DFT results

C₁₄H₁₇NO (No. 2) by r²SCAN+rVV10 -> computed band gap 3.13 eV
PtSnSe (No. 29) by HSE06+SOC -> undoped Seebeck coefficient with scattering by density of states (600 K) -522 μV/K, undoped Seebeck coefficient with scattering by density of states (900 K) -341 μV/K
ordered ZnSiSb₀.₅As₁.₅ (No. 5) by strained cells' levels (r²SCAN, without spin-orbit coupling) -> holes' deformation potential 1.6 eV
ScHfRu (Amm2) by r²SCAN (remark: metallic, and in good metals electrons carry most of the heat) -> bulk over shear modulus 1.78, longitudinal sound speed 4.71 km/s, transverse sound speed 2.67 km/s, mean sound speed 2.97 km/s, Debye temperature 333 K, minimum lattice thermal conductivity 0.79 W/(m K)
SrSnF₄ (No. 129) by r²SCAN+rVV10 -> elastic constant (C11) 119 GPa, elastic constant (C12) -6.1 GPa, elastic constant (C13) 25.4 GPa, elastic constant (C33) 36.2 GPa, elastic constant (C44) 10.1 GPa, elastic constant (C66) 14.5 GPa
MgZnTe2 (Pna21) by r²SCAN+rVV10 -> elastic constant (C11) 68.5 GPa, elastic constant (C12) 35.9 GPa, elastic constant (C13) 27.6 GPa, elastic constant (C22) 68.5 GPa, elastic constant (C23) 28.9 GPa, elastic constant (C33) 79.5 GPa
CsHPO₃F (No. 2) by r²SCAN shifted to the HSE06 gap -> refractive index at long wavelengths 1.51, electronic permittivity 2.28, refractive index at 589 nm 1.52, birefringence at long wavelengths 0.076, birefringence at 589 nm 0.079, Abbe number 82
ScIr6Si4 (P-6m2) by vdW-DF-cx -> density of states within about 0.4 eV of the Fermi level 0.354 states/eV per atom
Ca2ScGaS5 (Cmc21) by r²SCAN -> largest shear thickness coupling k2 1.7 %, largest clamped film e31f 0.16 C/m², largest harvesting figure 0.18 GPa
Y₂Mo₃O₁₂ (No. 32), N(O), 4c (0.01, 0.37, 0.43) by HSE -> transition level above valence band (+1/0) 0.86 eV, transition level below conduction band (+1/0) 4.17 eV, transition level above valence band (0/-1) 2.32 eV, transition level below conduction band (0/-1) 2.72 eV
Zr₂N (No. 141) by TM -> volume 16.3 Å³ per atom
Cs₂HfMo₃O₁₂ (No. 15) by r²SCAN -> elastic constant (C11) 36.6 GPa, elastic constant (C12) 8.7 GPa, elastic constant (C13) 24.3 GPa, elastic constant (C22) 31.5 GPa, elastic constant (C23) 22.1 GPa, elastic constant (C33) 76.6 GPa
Ti₂PdIn (No. 11) by r²SCAN -> resistivity times mean free path along worst axis 39.3 ×10⁻¹⁶ Ω m²
CaMgS2 (R-3m) by r²SCAN -> strongest infrared line 233 cm-1, strongest infrared line's intensity 1333 km/mol, total infrared intensity 2042 km/mol, highest polar longitudinal frequency 379 cm-1
Sc₂CoAg (No. 123), under an applied pressure of 6 GPa by PBEsol+DMFT -> largest lasting moment of a d shell in the paramagnet 0.369 μB, largest instantaneous moment of a d shell 1.466 μB, mass enhancement of the quasiparticles 1.366
Cu₄In₃Sn (No. 25) by r²SCAN -> width of hyperbolic range 0.00 eV, mean interband ε2 from 800 to 2500 nm 47
NbAs(001)/Si₃Ge(110) [diamond structure (100)] junction by r²SCAN+rVV10 -> shortest distance across 2.47 Å
MnAu6Zn8 (R-3) by r²SCAN -> energy of formation -0.20 eV per atom
GeO (No. 31) by r²SCAN+rVV10 -> elastic constant (C11) 160 GPa, elastic constant (C12) 9.4 GPa, elastic constant (C13) 54.0 GPa, elastic constant (C22) 31.9 GPa, elastic constant (C23) 5.3 GPa, elastic constant (C33) 105 GPa
Fe7Ni2Al (P4/mmm) by r²SCAN -> shear modulus 54 GPa, Young's modulus 146 GPa
ordered SrSe₀.₇₅S₀.₂₅ (No. 123) by r²SCAN and r²SCAN+rVV10 -> highest polar longitudinal frequency 259 cm-1
α-Ta₅Si₃ by r²SCAN -> energy of formation -0.66 eV per atom [measured: formation enthalpy = -76 kcal/mol (298 K)]
TiMo₇ (No. 123), (001) in-plane biaxial strain of -3%, no out-of-plane cell relaxation by r²SCAN -> density of states within about 0.2 eV of the Fermi level 0.460 states/eV per atom, energy relative to the unstrained cell 56.90 meV/atom, mean in-plane stress, positive in tension -21.00 GPa
In₂AlAsSe₃ (No. 8), positive charge carriers (holes) by r²SCAN+SOC (remark: The undoped crystal's own electrons and holes change the coefficient by 10 μV/K or more up to 10¹⁸ per cm³ at 900 K, and the second set's often at heavier doping and lower temperature too. Those values hang on the gap, and on giving electrons and holes the same relaxation time. r2SCAN usually makes a gap too narrow. HSE06 gives these bands a gap of 1.36 eV) -> Seebeck coefficient at 600 K (doping 1e+18 per cm³) 653 μV/K, Seebeck coefficient at 600 K (doping 1e+19 per cm³) 455 μV/K, Seebeck coefficient at 600 K (doping 1e+20 per cm³) 257 μV/K, Seebeck coefficient at 600 K (doping 1e+21 per cm³) 72 μV/K